DFT results

| crystal | symmetry | functional | remark | result |
|---|---|---|---|---|
| Dy1 O4 Ta1 | P2/c | DFT (r2SCAN) | 4f levels left out | energy above the convex hull 0.0 meV/atom; crystal density 9.24 g/cc; E_form (SOC) -3.568 eV/atom |
| Ba1 H2 S8 | P-1 | r2SCAN+rVV10 | - | energy above the convex hull 76 meV/atom; atomization energy per atom 3.32 eV/atom; crystal density 2.61 g/cc |
| Ag2 S3 Zr1 | Cc | DFT (r2SCAN) | - | energy above the convex hull 56 meV/atom; atomization energy per atom 4.29 eV/atom; crystal density 5.54 g/cc |
| Co3 Mn3 O16 Sb2 | P1 | r2SCAN+U | - | energy above the convex hull 85 meV/atom; crystal density 5.53 g/cc; E_form (SOC) -1.468 eV/atom |
| Ca4 Cl12 K1 Li3 | Im-3 | r2SCAN+rVV10 | - | energy above the convex hull 52 meV/atom; atomization energy per atom 4.03 eV/atom; crystal density 2.15 g/cc |
| ZnNiCoF6 | P-31c | r2SCAN+U | - | energy above the convex hull 36 meV/atom; crystal density 4.90 g/cc |
| Ca1 Fe2 O8 P2 | C2/c | r2SCAN+U | - | energy above the convex hull 6 meV/atom; crystal density 3.54 g/cc |
| Ba2 Si1 Te5 | Pnma | r2SCAN+rVV10 | - | energy above the convex hull 0.0 meV/atom; atomization energy per atom 3.86 eV/atom; crystal density 5.54 g/cc; E_form (SOC) -1.129 eV/atom |
| Cr1 P1 S3 | Pnma | r2SCAN+rVV10 | - | energy above the convex hull 95 meV/atom; atomization energy per atom 3.87 eV/atom; crystal density 3.05 g/cc |
| F18 O8 Pb7 V4 | P21/c | DFT (r2SCAN) | - | energy above the convex hull 0.0 meV/atom; atomization energy per atom 4.71 eV/atom; crystal density 6.86 g/cc; E_form (SOC) -2.556 eV/atom |
| H4 Mg2 Os1 | Cmcm | DFT (r2SCAN) | - | energy above the convex hull 0.0 meV/atom; atomization energy per atom 3.34 eV/atom; crystal density 5.68 g/cc; E_form (SOC) -0.353 eV/atom |
| CsHSi2O5 | Pnma | DFT (r2SCAN) | - | energy above the convex hull 0.0 meV/atom; atomization energy per atom 5.54 eV/atom; crystal density 3.16 g/cc |
| Co1 O2 Se2 Sr2 Zn1 | P3m1 | DFT (r2SCAN) | - | energy above the convex hull 15 meV/atom; atomization energy per atom 4.45 eV/atom; crystal density 4.99 g/cc |
| Cl6 Cu1 Rb1 Ru1 | C2 | r2SCAN+rVV10 | - | energy above the convex hull 47 meV/atom; atomization energy per atom 3.31 eV/atom; crystal density 3.16 g/cc |
| S5 Sn1 Sr4 | I4 | r2SCAN+rVV10 | - | energy above the convex hull 24 meV/atom; atomization energy per atom 4.74 eV/atom; crystal density 3.88 g/cc; E_form (SOC) -2.072 eV/atom |
| Cl4 Cu2 Li1 Na1 | I-42m | DFT (r2SCAN) | - | energy above the convex hull 65 meV/atom; atomization energy per atom 3.23 eV/atom; crystal density 2.89 g/cc |
| O2 Sr1 Tl2 | R-3m | r2SCAN+rVV10 | - | energy above the convex hull 0.0 meV/atom; atomization energy per atom 4.13 eV/atom; crystal density 8.56 g/cc; E_form (SOC) -1.610 eV/atom |
| Br5 Cl1 Cs2 Re1 | I4mm | r2SCAN+rVV10 | - | energy above the convex hull 3 meV/atom; atomization energy per atom 3.38 eV/atom; crystal density 4.98 g/cc; E_form (SOC) -1.338 eV/atom |
| Ag1 O6 Y3 | P-1 | DFT (r2SCAN) | - | energy above the convex hull 0.0 meV/atom; atomization energy per atom 6.18 eV/atom; crystal density 5.79 g/cc |
| Er2 Na3 O6 Tm1 | C2/m | DFT (r2SCAN) | 4f levels left out | energy above the convex hull 5 meV/atom; crystal density 6.95 g/cc |
| Br6 Cd1 Cr1 Cs2 | I4/mmm | r2SCAN+U+rVV10 | - | energy above the convex hull 23 meV/atom; crystal density 4.71 g/cc |
| Sr2NbWN5 | Cmc21 | DFT (r2SCAN) | - | energy above the convex hull 21 meV/atom; atomization energy per atom 5.74 eV/atom; crystal density 6.39 g/cc; E_form (SOC) -1.076 eV/atom |
| C2H6N8O3Pb | P21/c | r2SCAN+rVV10 | - | energy above the convex hull 206 meV/atom; atomization energy per atom 4.32 eV/atom; crystal density 3.19 g/cc; E_form (SOC) -0.329 eV/atom |
| Al1 Ba1 O6 Os1 | P312 | DFT (r2SCAN) | - | energy above the convex hull 21 meV/atom; atomization energy per atom 5.63 eV/atom; crystal density 5.88 g/cc; E_form (SOC) -2.210 eV/atom |
| Ag1 Cl6 In1 Mn1 | P42nm | r2SCAN+U | - | energy above the convex hull 30 meV/atom; crystal density 3.70 g/cc |
| Cs3 S3 Sb1 | P213 | r2SCAN+rVV10 | - | energy above the convex hull 0.0 meV/atom; atomization energy per atom 3.24 eV/atom; crystal density 3.84 g/cc; E_form (SOC) -1.191 eV/atom |
| Cs2 O6 Sr1 Te2 | R-3m | DFT (r2SCAN) | - | energy above the convex hull 8 meV/atom; atomization energy per atom 4.08 eV/atom; crystal density 4.80 g/cc; E_form (SOC) -1.822 eV/atom |
| Gd6 Mo1 O12 | R-3 | DFT (r2SCAN) | - | energy above the convex hull 0.0 meV/atom; atomization energy per atom 6.81 eV/atom; crystal density 7.65 g/cc |
| I1 N1 Sr2 | P63/mmc | r2SCAN+rVV10 | - | energy above the convex hull 0.0 meV/atom; atomization energy per atom 3.88 eV/atom; crystal density 4.94 g/cc; E_form (SOC) -1.343 eV/atom |
| Cs1 S1 Se2 Sn1 | P-1 | r2SCAN+rVV10 | - | energy above the convex hull 0.0 meV/atom; atomization energy per atom 3.39 eV/atom; crystal density 4.60 g/cc; E_form (SOC) -0.847 eV/atom |
| Ca3 F3 S1 | R-3 | DFT (r2SCAN) | - | energy above the convex hull 69 meV/atom; atomization energy per atom 5.05 eV/atom; crystal density 2.73 g/cc |
| Am1 Nb1 O4 | P2/c | DFT (r2SCAN) | - | energy above the convex hull 6 meV/atom; atomization energy per atom 6.52 eV/atom; crystal density 8.52 g/cc; E_form (SOC) -3.199 eV/atom |